Computed values

Q: What does r2SCAN meta-GGA give for cubic TbPt4Ag (space group F-43m)?
A: The unit cell volume (24 atoms) is 425.8 Å³.

Task: estimate the DFT (PBEsol) result for rhombohedral Y17Zr20N40 (space group R-3m).
Answer: volume of the conventional unit cell (hexagonal axes, 231 atoms) 3047 Å³

Task: estimate the r2SCAN meta-GGA result for cubic ScAuZnIn (space group F-43m).
Answer: cell volume V (16 atoms) 296.2 Å³

Task: estimate the r2SCAN+rVV10 result for TmAgGe2S4 (space group Cm).
Answer: conventional cell volume 330.4 Å³ and number of formula units Z 2

Q: What does r2SCAN meta-GGA give for monoclinic BaCaCoN2 (space group C2/m)?
A: The conventional cell volume (Z = 4) is 382.4 Å³.

Q: What does DFT-LDA give for TiCoGe (space group P-62m)?
A: The unit cell volume is 117.0 Å³ and the number of formula units Z is 3.

Task: estimate the DFT (PBEsol) result for orthorhombic Ti3W (space group Immm).
Answer: unit cell volume (Z = 2) 129.4 Å³

Q: What does r2SCAN meta-GGA give for tetragonal Ti5Sb3 (space group I4/mcm)?
A: The cell volume V (Z = 4) is 597.8 Å³.

Q: What does DFT (PBEsol) give for rhombohedral Na4In3RhSe8 (space group R-3m)?
A: The volume of the conventional unit cell (hexagonal axes, 48 atoms) is 1099 Å³.

Task: estimate the DFT-LDA result for monoclinic YHSeS (space group Pm).
Answer: volume of the conventional unit cell (8 atoms) 166.7 Å³

Task: estimate the r2SCAN meta-GGA result for tetragonal VW4Si3 (space group I4/mcm).
Answer: cell volume 445.1 Å³, number of atoms in the cell 32 and volume per atom 13.91 Å³

Task: estimate the AM05 result for orthorhombic MnCoPtNi (space group Pmmm).
Answer: volume of the unit cell (Z = 1) 47.16 Å³ and volume per atom 11.79 Å³

Q: What does r2SCAN+U give for triclinic NiTe2O5 (space group P-1)?
A: The unit-cell volume (16 atoms) is 225.4 Å³.

Task: estimate the r2SCAN+rVV10 result for monoclinic chromium(II) iodide (space group C2/m).
Answer: volume of the unit cell 200.2 Å³ and number of atoms in the cell 6

Q: What does DFT (PBEsol) give for InGaAlN3 (space group P3m1)?
A: The cell volume V is 148.6 Å³ and the number of formula units Z is 2.

Q: What does DFT (PBEsol) give for monoclinic Ag2InSeS2 (space group Cc)?
A: The unit cell volume is 579.8 Å³ and the number of formula units Z is 4.

Task: estimate the r2SCAN meta-GGA result for trigonal Ca2MgS3 (space group P-3m1).
Answer: unit cell volume 127.5 Å³, number of atoms in the cell 6 and volume per atom 21.25 Å³

Task: estimate the DFT (PBE) result for HfMoSi2C4 (space group P3m1).
Answer: volume of the unit cell 99.90 Å³ and number of atoms in the cell 8

Q: What does r2SCAN meta-GGA give for Ta7C6 (space group I4/mmm)?
A: The cell volume is 306.3 Å³, the number of formula units Z is 2 and the volume per atom is 11.78 Å³.

Q: What does r2SCAN meta-GGA give for hexagonal CeCo2Zn (space group P63/mmc)?
A: The unit-cell volume (24 atoms) is 378.7 Å³.

Task: estimate the MACE-MPA-0 (machine-learned potential) result for tetragonal WVO4 (space group P-421m) (remark: doubtful: it relaxed to a cell whose proportions differ from the given one's by over 8%).
Answer: unit-cell volume 138.3 Å³, number of formula units Z 2 and volume per atom 11.53 Å³

Q: What does r2SCAN meta-GGA give for hexagonal YPt3Zn2 (space group P63/mmc)?
A: The volume of the unit cell (Z = 2) is 202.7 Å³.

Task: estimate the HSE06 hybrid DFT result for tetragonal TiWMo2Si8 (space group P4/mmm).
Answer: cell volume 161.1 Å³ and number of atoms in the cell 12

Task: estimate the r2SCAN meta-GGA result for rhombohedral RbSr4Sb2I3 (space group R-3m).
Answer: cell volume (hexagonal axes, Z = 3) 1258 Å³ and volume per atom 41.94 Å³